Crystal, Symmetry, Case, Functional, Remark, Result
"a-Ni-Pt-B (22 at.% Pt and 17 at.% B, balance Ni)", -, -, r²SCAN, a learned potential made the glass, dens. 12.2 g/cm3
NaLiHfBr₆, "P3̄1c, trigonal", -, r2SCAN+rVV10, -, mean atomic volume 28 Å3/atom
AuCu I, -, "copper-site cobalt (CoCu), 1 in 16", r2SCAN+rVV10, doubtful, substitutional energy 0.8 eV
YCdInCl6, P-31c, -, r2SCAN+rVV10, -, C11 40.1 GPa; C12 24.0 GPa; C13 15.3 GPa; C33 17.0 GPa; C44 7.5 GPa; C15 4.7 GPa
ZrVTe4, P-1, -, r2SCAN+rVV10, -, mass per unit volume 6.37 g/cm3; formation energy with respect to competing phases 54 meV atom⁻¹; cohesive energy per atom 4.24 eV per atom; DOS at the Fermi level 0.33 per eV per atom
RuAsTe, P21/c, "Se on Te's site, in the growth that favours it most", r2SCAN with HSE06 band edges, -, charge-state 0 formation energy (EF at the VB maximum) 0.22 eV
Eu₂Au₃Al₄Si₂, "Cmmm, orthorhombic", -, r²SCAN, -, worst-axis ρ0λ 28.5 ×10⁻¹⁶ Ω m²
ScAlTa₂O₈, "Cmmm, orthorhombic", -, RS-DDH, -, calculated VBM–CBM gap 4.3 eV
LaNi₂Si₂, "I4/mmm, tetragonal", -, r²SCAN, -, "electrical resistivity of a square nanowire 8 nm wide at 300 K (r2SCAN, with any SOC correction) 26.8 μΩ·cm; Drude momentum relaxation time of electrons at 300 K in r2SCAN, with any spin-orbit coupling correction included 8.6 fs; phonon contribution to the electrical resistivity at 77 K (Ziman formula) 4.40 μΩ·cm; r2SCAN plasma energy including any spin-orbit correction 4.64 eV; (1/ρ)(dρ/dT) of the phonon-limited resistivity at 300 K in r2SCAN with any SOC correction 0.363 % per K; ρ_max/ρ_min over directions (r2SCAN, SOC-corrected where applicable) 1.72"
InZrAg, "P6₃/mmc, hexagonal", -, HSE, -, softest optical mode frequency at q = 0 (negative if unstable) 58.78 cm⁻¹
defect chalcopyrite mercury indium selenide, -, -, r2SCAN+rVV10, -, bulk modulus B0 34 GPa
Cu₂ZnO₄, "I4₁/amd, tetragonal", -, r²SCAN, -, formation enthalpy -0.9 eV per atom